Computed values

Calculations on an Er(Ca) center in orthorhombic CaO₃Ti (space group Pnma) with hybrid DFT (HSE06) (remark: further charges may be stable; By its imaginary polar vibration the perfect crystal would distort at 0 K, and these numbers are for the undistorted form; 4f levels left out) yield a charge-state transition level (+/0) referenced to the VBM of 3.92 eV and a donor ionization energy (+/0) of 0.00 eV.
Calculations on Bi2WO4(TeO3)2 (space group C2/c) with r2SCAN+rVV10 yield an electron m* (∥ b) of 0.83 m_0, a m_e* (8° from c*) of 1.1 m_0 and an electron effective mass at 8° from the a axis of 4.6 m_0.
Calculations on 6H-Ba₃EuO₉Ru₂ with hybrid DFT (HSE06) yield a computed bandgap of 0.83 eV.
With r2SCAN+rVV10, we obtain for scandium(0001)/monolayer hafnium diselenide (remark: the sheet didn't stay whole) a rigid work of separation of 2.10 J m-2, a sheet-to-surface distance of 2.17 Å, a work function Φ of the contact of 3.68 eV and a vacuum level change (sheet-covered minus bare surface) of 1.09 eV.
With r2SCAN+rVV10, we obtain for As₄In₂MgSn (space group I4̄2m) an in-plane (ab) hole effective mass of 0.50 m_0 and a hole eff. mass (c direction) of 0.48 m_0.
Calculations on Ce₃NS₃ (space group Pnma) with DFT (r2SCAN) yield a n(S 3p) per atom summed over filled states of 4.6 and a barycentre of the filled part of the S 3p band referenced to the Fermi energy of -3.74 eV.
Calculations on CuGa₂IrLa (space group P4/nmm) with DFT (r2SCAN) yield a density of states at the Fermi level of 0.49 per eV per atom.
With hybrid DFT (HSE06), we obtain for the (100) CoIr₂Ni surface (space group I4̄m2) (7.2 Å film) (remark: doubtful) a work function Φ of 4.90 eV.